* Rb2TlPaI8 in #2: r2SCAN+rVV10 volume of the unit cell 544.6 Å³, number of formula units Z 1, volume per atom 45.38 Å³